{"compound": "NbB3", "space_group": "C2/c", "method": "r²SCAN", "interband imaginary permittivity ε″ at 0.5 eV": 74, "interband imaginary permittivity ε″ at 0.75 eV": 64, "interband imaginary permittivity ε″ at 1 eV": 48, "interband imaginary permittivity ε″ at 1.25 eV": 33, "interband imaginary permittivity ε″ at 1.5 eV": 26, "interband imaginary permittivity ε″ at 2 eV": 19}
{"compound": "AsLa4PtTe2", "space_group": "P2/m", "method": "r2SCAN+rVV10", "interband imaginary permittivity ε″ at 0.5 eV": 31, "interband imaginary permittivity ε″ at 0.75 eV": 13, "interband imaginary permittivity ε″ at 1 eV": 8.2, "interband imaginary permittivity ε″ at 1.25 eV": 5.6, "interband imaginary permittivity ε″ at 1.5 eV": 4.7, "interband imaginary permittivity ε″ at 2 eV": 4.1}
{"compound": "BaAg3Sn intermetallic", "space_group": "I4mm", "method": "r²SCAN", "interband imaginary permittivity ε″ at 0.5 eV": 16, "interband imaginary permittivity ε″ at 0.75 eV": 43, "interband imaginary permittivity ε″ at 1 eV": 27, "interband imaginary permittivity ε″ at 1.25 eV": 21, "interband imaginary permittivity ε″ at 1.5 eV": 22, "interband imaginary permittivity ε″ at 2 eV": 20}
{"compound": "lanthanum gold germanide (La2AuGe3)", "space_group": "C2/m", "method": "r²SCAN", "interband imaginary permittivity ε″ at 0.5 eV": 26, "interband imaginary permittivity ε″ at 0.75 eV": 19, "interband imaginary permittivity ε″ at 1 eV": 21, "interband imaginary permittivity ε″ at 1.25 eV": 22, "interband imaginary permittivity ε″ at 1.5 eV": 24, "interband imaginary permittivity ε″ at 2 eV": 19}
{"compound": "La2N", "space_group": "R-3m", "method": "r2SCAN+rVV10", "interband imaginary permittivity ε″ at 0.5 eV": 40, "interband imaginary permittivity ε″ at 0.75 eV": 41, "interband imaginary permittivity ε″ at 1 eV": 32, "interband imaginary permittivity ε″ at 1.25 eV": 21, "interband imaginary permittivity ε″ at 1.5 eV": 15, "interband imaginary permittivity ε″ at 2 eV": 8.9}
{"compound": "SrAuBi2 intermetallic", "space_group": "Cmcm", "method": "r2SCAN+rVV10", "interband imaginary permittivity ε″ at 3 eV": 15, "interband imaginary permittivity ε″ at 5 eV": 6.1}
{"compound": "ZrRuAl2 intermetallic", "space_group": "P4/mmm", "method": "r²SCAN", "interband imaginary permittivity ε″ at 3 eV": 13, "interband imaginary permittivity ε″ at 5 eV": 6.5}
{"compound": "CaMg3Bi3 intermetallic", "space_group": "R-3", "method": "r2SCAN+rVV10", "interband imaginary permittivity ε″ at 3 eV": 16, "interband imaginary permittivity ε″ at 5 eV": 8.7}
{"compound": "YScPd2 intermetallic", "space_group": "P4/mmm", "method": "r²SCAN", "interband imaginary permittivity ε″ at 3 eV": 4.5, "interband imaginary permittivity ε″ at 5 eV": 9.3}
{"compound": "MgIn3Sn4", "space_group": "P4/mmm", "method": "r²SCAN", "interband imaginary permittivity ε″ at 0.5 eV": 174, "interband imaginary permittivity ε″ at 0.75 eV": 81, "interband imaginary permittivity ε″ at 1 eV": 49, "interband imaginary permittivity ε″ at 1.25 eV": 40, "interband imaginary permittivity ε″ at 1.5 eV": 38, "interband imaginary permittivity ε″ at 2 eV": 22}
{"compound": "tantalum rhodium antimonide (Ta6RhSb)", "space_group": "Pm-3", "method": "r²SCAN", "interband imaginary permittivity ε″ at 0.5 eV": 78, "interband imaginary permittivity ε″ at 0.75 eV": 46, "interband imaginary permittivity ε″ at 1 eV": 39, "interband imaginary permittivity ε″ at 1.25 eV": 42, "interband imaginary permittivity ε″ at 1.5 eV": 41, "interband imaginary permittivity ε″ at 2 eV": 39}
{"compound": "BaMg6Sn6 intermetallic", "space_group": "Immm", "method": "r²SCAN", "interband imaginary permittivity ε″ at 0.5 eV": 80, "interband imaginary permittivity ε″ at 0.75 eV": 47, "interband imaginary permittivity ε″ at 1 eV": 31, "interband imaginary permittivity ε″ at 1.25 eV": 30, "interband imaginary permittivity ε″ at 1.5 eV": 30, "interband imaginary permittivity ε″ at 2 eV": 32}
{"compound": "NaRhBi intermetallic", "space_group": "P4/nmm", "method": "r²SCAN", "interband imaginary permittivity ε″ at 0.5 eV": 21, "interband imaginary permittivity ε″ at 0.75 eV": 21, "interband imaginary permittivity ε″ at 1 eV": 19, "interband imaginary permittivity ε″ at 1.25 eV": 11, "interband imaginary permittivity ε″ at 1.5 eV": 8.8, "interband imaginary permittivity ε″ at 2 eV": 14}
{"compound": "Au7In2Ga2 intermetallic", "space_group": "C2/m", "method": "r²SCAN", "interband imaginary permittivity ε″ at 3 eV": 7.9, "interband imaginary permittivity ε″ at 5 eV": 4.2}
{"compound": "TaW3 intermetallic", "space_group": "P4/mmm", "method": "r²SCAN", "interband imaginary permittivity ε″ at 3 eV": 20, "interband imaginary permittivity ε″ at 5 eV": 20}
{"compound": "ScZrSb2", "space_group": "R-3m", "method": "r2SCAN+rVV10", "interband imaginary permittivity ε″ at 3 eV": 13, "interband imaginary permittivity ε″ at 5 eV": 9.9}
{"compound": "NiPtCuGa", "space_group": "F-43m", "method": "r²SCAN", "interband imaginary permittivity ε″ at 0.5 eV": 42, "interband imaginary permittivity ε″ at 0.75 eV": 18, "interband imaginary permittivity ε″ at 1 eV": 18, "interband imaginary permittivity ε″ at 1.25 eV": 19, "interband imaginary permittivity ε″ at 1.5 eV": 17, "interband imaginary permittivity ε″ at 2 eV": 15}
{"compound": "CaMgPd2Al2 intermetallic", "space_group": "P-3m1", "method": "r²SCAN", "interband imaginary permittivity ε″ at 0.5 eV": 26, "interband imaginary permittivity ε″ at 0.75 eV": 28, "interband imaginary permittivity ε″ at 1 eV": 15, "interband imaginary permittivity ε″ at 1.25 eV": 9.9, "interband imaginary permittivity ε″ at 1.5 eV": 11, "interband imaginary permittivity ε″ at 2 eV": 11}
{"compound": "barium palladium silicide (Ba3Pd4Si4)", "space_group": "Immm", "method": "r²SCAN", "interband imaginary permittivity ε″ at 0.5 eV": 37, "interband imaginary permittivity ε″ at 0.75 eV": 30, "interband imaginary permittivity ε″ at 1 eV": 43, "interband imaginary permittivity ε″ at 1.25 eV": 24, "interband imaginary permittivity ε″ at 1.5 eV": 16, "interband imaginary permittivity ε″ at 2 eV": 9.5}
{"compound": "BaPdZn", "space_group": "P213", "method": "r²SCAN", "interband imaginary permittivity ε″ at 0.5 eV": 80, "interband imaginary permittivity ε″ at 0.75 eV": 31, "interband imaginary permittivity ε″ at 1 eV": 14, "interband imaginary permittivity ε″ at 1.25 eV": 19, "interband imaginary permittivity ε″ at 1.5 eV": 18, "interband imaginary permittivity ε″ at 2 eV": 13}
{"compound": "magnesium nickel phosphide (MgNi5P3)", "space_group": "Cmcm", "method": "r²SCAN", "interband imaginary permittivity ε″ at 3 eV": 9.5, "interband imaginary permittivity ε″ at 5 eV": 6.9}
{"compound": "YCu4ZnGa2 intermetallic", "space_group": "R-3m", "method": "r²SCAN", "interband imaginary permittivity ε″ at 3 eV": 9.3, "interband imaginary permittivity ε″ at 5 eV": 6.0}
{"compound": "strontium calcium indium oxide (SrCa2InO)", "space_group": "P4/mmm", "method": "r2SCAN+rVV10", "interband imaginary permittivity ε″ at 0.5 eV": 5.4, "interband imaginary permittivity ε″ at 0.75 eV": 2.7, "interband imaginary permittivity ε″ at 1 eV": 3.0, "interband imaginary permittivity ε″ at 1.25 eV": 3.9, "interband imaginary permittivity ε″ at 1.5 eV": 4.0, "interband imaginary permittivity ε″ at 2 eV": 7.4}
{"compound": "Ca2Ag3ZnAl4 intermetallic", "space_group": "P-4m2", "method": "r²SCAN", "interband imaginary permittivity ε″ at 3 eV": 7.6, "interband imaginary permittivity ε″ at 5 eV": 4.4}